| crystal | symmetry | system | functional | formation energy [eV/atom] |
|---|---|---|---|---|
| Ga2SiO5 | Pnma | - | MACE-MPA-0 (machine-learned potential) | -2.35 |
| TlTaF6 | Fm-3m | - | DFT-PBEsol | -2.95 |
| InZn3LaSr | P3m1 | - | DFT-PBEsol | -0.34 |
| USc3Na3Se8 | R-3m | - | r²SCAN+rVV10 | -1.76 |
| WFeLaCaO6 | Pc | - | r²SCAN+U | -2.76 |
| LiRb2Sb | F-43m | - | DFT-r2SCAN | -0.46 |
| Be4MgBa | P6/mmm | no spin | DFT-r2SCAN | 0.30 |
| Pb0.933Cr0.067Te | Fm-3m | randomly substituted solid solution | r²SCAN+rVV10 | -0.46 |